Simulation summary

formula  space group  theory  result
V2Sn  I4/mmm  GAM  unit cell volume (6 atoms) 94.72 Å³; volume per atom 15.79 Å³
B2 MgAg  Pm-3m  DFT (PBEsol)  unit cell volume (2 atoms) 35.42 Å³
ilmenite-type MgSnO3  R-3  DFT (PBE)  unit cell volume (hexagonal axes, Z = 6) 360.4 Å³
Na2InAlSe4  I-4  r²SCAN+SOC  unit cell volume 451.4 Å³; number of atoms in the cell 16
Li4AgF5  C2/m  r2SCAN meta-GGA  unit cell volume 195.2 Å³; number of formula units Z 2
RbCaI3  Pnma  DFT (PBEsol)  unit cell volume 808.3 Å³; number of atoms in the cell 20; volume per atom 40.41 Å³
MoReS6  P4/m  r²SCAN+rVV10  unit cell volume 163.2 Å³; number of atoms in the cell 8
Ag3Sn2GeTe6  C2/m  r²SCAN+rVV10  unit cell volume (Z = 2) 634.6 Å³; volume per atom 26.44 Å³
rock-salt CaO  Fm-3m  r2SCAN meta-GGA  unit cell volume 110.2 Å³; number of formula units Z 4
MgZnO2  Pmn21  TPSS  unit cell volume 101.0 Å³; number of formula units Z 2
Al4NSb3  Cmmm  r2SCAN meta-GGA  unit cell volume (Z = 2) 325.6 Å³
Ni2ZnCu  Fm-3m  DFT-LDA  unit cell volume 172.9 Å³; number of atoms in the cell 16; volume per atom 10.81 Å³